crystal	space group	system	theory	r2SCAN molecular adsorption energy of NH<sub>3</sub> [eV]
indium titanium nitride (InTi<sub>4</sub>N<sub>3</sub>)	P6<sub>3</sub>/mmc	(0001) face	r²SCAN	-0.50